Simulation summary

Lu2ZrO5 (space group Cmcm) by DFT (r2SCAN) → isochoric heat capacity (50 K) 27.2 J/(mol K), isochoric heat capacity (100 K) 69.6 J/(mol K), isochoric heat capacity (200 K) 128.0 J/(mol K), isochoric heat capacity (298 K) 157.6 J/(mol K), isochoric heat capacity (600 K) 186.4 J/(mol K), isochoric heat capacity (1000 K) 194.4 J/(mol K)